Calculated properties

With hybrid DFT (HSE06), we obtain for scandium indium aluminum nitride (ScIn3AlN5) in Imm2, no. 44 (+2% (001) biaxial strain) a maximum first-shell N–neighbour separation r_max of 2.163 angstrom and an ε_⊥ (normal to the (001) plane) of -2.990 %.